compound, symmetry, theory, result
CaPbSe₂, P4/mmm, r2SCAN+rVV10, unit cell volume 110.4 Å³; number of atoms in the cell 4
Hf4Ir2Cu3, P-3m1, r²SCAN, unit cell volume (9 atoms) 152.7 Å³